crystal, space group, functional, result
C9H12N2O3S, #2, r2SCAN+rVV10, electron density of states mass 5.8 m_e; effective density of conduction states at 300 K 3.5e+20 per cm³; distance to the next conduction band 0.15 eV; hole mass 12 m_e; hole density of states mass 12 m_e; effective density of valence states at 300 K 1e+21 per cm³
C14H12N2S4, P21/c, r2SCAN+rVV10, electron density of states mass 8.1 m_e; effective density of conduction states at 300 K 5.8e+20 per cm³; distance to the next conduction band 0.00 eV; hole mass 16 m_e; hole density of states mass 15 m_e; effective density of valence states at 300 K 1.5e+21 per cm³
Ba2TbSbO6, #225, DFT-r2SCAN, electron density of states mass 0.40 m_e; effective density of conduction states at 300 K 6.4e+18 per cm³; distance to the next conduction band 0.50 eV; hole mass 2.3 m_e; hole density of states mass 7.4 m_e; effective density of valence states at 300 K 5e+20 per cm³
Sr4BiAsO, I4mm, r2SCAN+rVV10, electron density of states mass 0.34 m_e; effective density of conduction states at 300 K 4.9e+18 per cm³; distance to the next conduction band 0.28 eV; hole mass 0.47 m_e; hole density of states mass 1.7 m_e; effective density of valence states at 300 K 5.7e+19 per cm³
YbAl2As2O7, #155, DFT-r2SCAN, electron density of states mass 5.0 m_e; effective density of conduction states at 300 K 2.8e+20 per cm³; distance to the next conduction band 0.81 eV; distance to the next valence band 0.01 eV
CsRb2Au3Sb2, R-3m, r2SCAN+rVV10, electron density of states mass 0.33 m_e; effective density of conduction states at 300 K 4.7e+18 per cm³; distance to the next conduction band 0.56 eV; hole mass 0.52 m_e; hole density of states mass 2.4 m_e; effective density of valence states at 300 K 9.3e+19 per cm³
sodium lithium tin oxide Na3LiSn2O6, #12, DFT-r2SCAN, electron density of states mass 0.37 m_e; effective density of conduction states at 300 K 5.7e+18 per cm³; distance to the next conduction band 3.68 eV; hole mass 5.0 m_e; hole density of states mass 20 m_e; effective density of valence states at 300 K 2.2e+21 per cm³
potassium sodium beryllium chloride KNaBeCl4, #11, r2SCAN+rVV10, electron density of states mass 0.43 m_e; effective density of conduction states at 300 K 7.1e+18 per cm³; distance to the next conduction band 1.34 eV; hole mass 3.2 m_e; hole density of states mass 4.3 m_e; effective density of valence states at 300 K 2.2e+20 per cm³
calcium gallium sulfide CaGa4S7, #31, DFT-r2SCAN, electron density of states mass 0.53 m_e; effective density of conduction states at 300 K 9.6e+18 per cm³; distance to the next conduction band 0.18 eV; hole mass 1.8 m_e; hole density of states mass 4.8 m_e; effective density of valence states at 300 K 2.7e+20 per cm³
rubidium dysprosium oxide RbDyO2, #166, DFT-r2SCAN, electron density of states mass 1.3 m_e; effective density of conduction states at 300 K 3.7e+19 per cm³; distance to the next conduction band 2.53 eV; hole mass 2.1 m_e; hole density of states mass 6.7 m_e; effective density of valence states at 300 K 4.4e+20 per cm³
gallium vanadium oxide GaV3O8, #8, r2SCAN+U, electron density of states mass 6.6 m_e; effective density of conduction states at 300 K 4.3e+20 per cm³; distance to the next conduction band of its spin 0.07 eV; distance to the conduction bottom of the other spin 0.27 eV; hole mass 3.4 m_e; hole density of states mass 2.2 m_e
Bi2MgSe4, Fd-3m, r2SCAN+rVV10, electron density of states mass 0.46 m_e; effective density of conduction states at 300 K 7.7e+18 per cm³; distance to the next conduction band 0.19 eV; hole mass 0.74 m_e; hole density of states mass 3.3 m_e; effective density of valence states at 300 K 1.5e+20 per cm³
CmCd3P3, #194, DFT-r2SCAN, electron density of states mass 2.0 m_e; effective density of conduction states at 300 K 7.2e+19 per cm³; distance to the next conduction band of its spin 0.00 eV; hole mass 0.50 m_e; hole density of states mass 0.80 m_e; effective density of valence states at 300 K 1.8e+19 per cm³
K2TeI2Cl4, #87, r2SCAN+rVV10, electron density of states mass 2.5 m_e; effective density of conduction states at 300 K 9.7e+19 per cm³; distance to the next conduction band 0.83 eV; hole mass 1.2 m_e; hole density of states mass 1.1 m_e; effective density of valence states at 300 K 3e+19 per cm³
K4V2S7, C2/m, r2SCAN+rVV10, electron density of states mass 6.2 m_e; effective density of conduction states at 300 K 3.9e+20 per cm³; distance to the next conduction band 0.00 eV; hole mass 0.73 m_e; hole density of states mass 1.1 m_e; effective density of valence states at 300 K 2.8e+19 per cm³
RaTl2Po2, R-3m, r2SCAN+rVV10, electron density of states mass 1.6 m_e; effective density of conduction states at 300 K 5.2e+19 per cm³; distance to the next conduction band 0.66 eV; hole mass 0.42 m_e; hole density of states mass 0.43 m_e; effective density of valence states at 300 K 7.1e+18 per cm³
calcium yttrium cobalt oxide Ca9Y3Co4O24, #1, r2SCAN+U, electron density of states mass 9.6 m_e; effective density of conduction states at 300 K 7.4e+20 per cm³; distance to the next conduction band of its spin 0.21 eV; distance to the conduction bottom of the other spin 0.74 eV; hole mass 13 m_e; hole density of states mass 5.8 m_e
bismuth cobalt gallium sulfide BiCo2GaS6, #11, DFT-r2SCAN, electron density of states mass 3.0 m_e; effective density of conduction states at 300 K 1.3e+20 per cm³; distance to the next conduction band 0.08 eV; hole mass 0.79 m_e; hole density of states mass 0.76 m_e; effective density of valence states at 300 K 1.7e+19 per cm³
potassium barium cadmium oxide K2BaCd2O4, #12, DFT-r2SCAN, electron density of states mass 0.52 m_e; effective density of conduction states at 300 K 9.5e+18 per cm³; distance to the next conduction band 2.49 eV; hole mass 4.3 m_e; hole density of states mass 8.2 m_e; effective density of valence states at 300 K 5.9e+20 per cm³
lanthanum fluoride, #59, DFT-r2SCAN, electron density of states mass 6.0 m_e; effective density of conduction states at 300 K 3.7e+20 per cm³; distance to the next conduction band 0.18 eV; hole mass 3.8 m_e; hole density of states mass 5.7 m_e; effective density of valence states at 300 K 3.4e+20 per cm³
sodium gadolinium titanium oxide Na2Gd2Ti3O10, #139, DFT-r2SCAN, electron density of states mass 1.3 m_e; effective density of conduction states at 300 K 3.6e+19 per cm³; distance to the next conduction band of its spin 0.06 eV; hole mass 2.7 m_e; hole density of states mass 5.3 m_e; effective density of valence states at 300 K 3e+20 per cm³
FrAlP2S7, C2, r2SCAN+rVV10, electron density of states mass 4.5 m_e; effective density of conduction states at 300 K 2.4e+20 per cm³; distance to the next conduction band 0.20 eV; hole mass 3.1 m_e; hole density of states mass 4.2 m_e; effective density of valence states at 300 K 2.1e+20 per cm³
nickel chromium titanium oxide NiCr2TiO6, #146, r2SCAN+U, electron density of states mass 13 m_e; effective density of conduction states at 300 K 1.2e+21 per cm³; distance to the next conduction band of its spin 0.00 eV; distance to the conduction bottom of the other spin 0.01 eV; hole mass 7.0 m_e; hole density of states mass 14 m_e
C18H24K2O8S2, #2, r2SCAN+rVV10, electron density of states mass 7.0 m_e; effective density of conduction states at 300 K 4.7e+20 per cm³; distance to the next conduction band 0.13 eV; hole mass 16 m_e; hole density of states mass 13 m_e; effective density of valence states at 300 K 1.1e+21 per cm³
rubidium potassium neptunium sulfide Rb3K2NpS6, #12, r2SCAN+rVV10, electron density of states mass 33 m_e; effective density of conduction states at 300 K 4.8e+21 per cm³; distance to the next conduction band 0.39 eV; hole mass 5.7 m_e; hole density of states mass 8.7 m_e; effective density of valence states at 300 K 6.4e+20 per cm³
potassium thallium uranium chloride K2TlUCl6, #12, r2SCAN+U, electron density of states mass 1.8 m_e; effective density of conduction states at 300 K 5.8e+19 per cm³; distance to the next conduction band of its spin 0.07 eV; distance to the conduction bottom of the other spin 0.20 eV; hole mass 40 m_e; hole density of states mass 9.7 m_e
sodium cobalt oxide Na7Co2O6, #9, r2SCAN+U, electron density of states mass 28 m_e; effective density of conduction states at 300 K 3.6e+21 per cm³; distance to the next conduction band of its spin 0.00 eV; distance to the conduction bottom of the other spin 0.69 eV; hole density of states mass 18 m_e; effective density of valence states at 300 K 1.9e+21 per cm³
C10H8N2O4Zn, #2, r2SCAN+rVV10, electron density of states mass 7.6 m_e; effective density of conduction states at 300 K 5.2e+20 per cm³; distance to the next conduction band 0.10 eV; hole mass 8.2 m_e; hole density of states mass 9.3 m_e; effective density of valence states at 300 K 7.1e+20 per cm³
lanthanum indium telluride La5InTe8, #82, r2SCAN+rVV10, electron density of states mass 0.65 m_e; effective density of conduction states at 300 K 1.3e+19 per cm³; distance to the next conduction band 0.10 eV; hole mass 0.74 m_e; hole density of states mass 1.2 m_e; effective density of valence states at 300 K 3.4e+19 per cm³
scandium niobate, #65, DFT-r2SCAN, electron density of states mass 1.1 m_e; effective density of conduction states at 300 K 3.1e+19 per cm³; distance to the next conduction band 0.75 eV; hole mass 2.0 m_e; hole density of states mass 2.0 m_e; effective density of valence states at 300 K 7.3e+19 per cm³
barium calcium iron nitride BaCaFeN2, #12, DFT-r2SCAN, electron density of states mass 5.2 m_e; effective density of conduction states at 300 K 3e+20 per cm³; distance to the next conduction band of its spin 0.00 eV; hole mass 7.0 m_e; hole density of states mass 9.4 m_e; effective density of valence states at 300 K 7.2e+20 per cm³
BaGe3Se4, #6, r2SCAN+rVV10, electron density of states mass 0.53 m_e; effective density of conduction states at 300 K 9.7e+18 per cm³; distance to the next conduction band 0.59 eV; hole mass 1.1 m_e; hole density of states mass 1.0 m_e; effective density of valence states at 300 K 2.6e+19 per cm³